Computed values

Compound & Symmetry & Theory & Unit cell volume (140 atoms) [Å³] \\
\hline
scandium carbide Sc3C4 & I4/m & DFT-r2SCAN & 1697 \\